DFT results

formula  space group  method  remark  result
monoclinic CsP₂S₅ScSe₂  #5  r2SCAN+rVV10  -  mean Bader charge (Cs) 0.85 e; mean Bader charge (Sc) 1.84 e; mean Bader charge (P) 1.30 e; mean Bader charge (Se) -0.57 e; mean Bader charge (S) -0.83 e
Ag (001) deposited on TeO₂ (100)  -  r2SCAN+rVV10  this method failed a lab check: a work of adhesion's change between two substrates  work of separation 0.47 J/m²; work of adhesion (at most twice the metal's surface energy) 0.47 J/m²; contact angle 130 degrees
CsBr (110)/SrAu₂O₄ (100)  -  r2SCAN+rVV10  -  work of separation 0.62 J/m²; shortest distance across 2.44 Å; interface dipole -1.29 eV
monoclinic calcium titanium fluoride (CaTiF₅)  #15  r2SCAN+U and HSE06  -  static permittivity 6.6
monoclinic potassium lanthanum tin oxide (KLaSn₂O₆)  #12  DD-r2SCANH+SOC  -  calculated band gap 5.85 eV
trigonal Pd₂AuSn₂ intermetallic  #164  r2SCAN  -  mean Bader basin volume (Pd) 18.3 Å³; mean Bader basin volume (Au) 21.5 Å³; mean Bader basin volume (Sn) 20.3 Å³
tetragonal barium magnesium nitride (BaMg₂N₂)  #139  r2SCAN shifted to the HSE06 gap  -  calculated onset above band gap 0.41 eV; onset of direct absorption at 10 per μm 3.75 eV; direct absorption at 589 nm 0.00 per μm; efficiency of an ideal solar cell 0.5 μm thick by direct absorption 5.2 %
hexagonal cesium copper chloride (CsCuCl₃)  #178  r2SCAN+rVV10  -  elastic constant (C11) 34.8 GPa; elastic constant (C12) 12.3 GPa; elastic constant (C13) 8.0 GPa; elastic constant (C33) 49.4 GPa; elastic constant (C44) 7.4 GPa